Computed values

We ran r²SCAN+rVV10 on a-B$_{52}$C$_{48}$ (ρ = 2.981 g/cm³) (remark: a learned potential made the glass; the glass is under strong stress) and found that its pressure (p) is 24.1 GPa.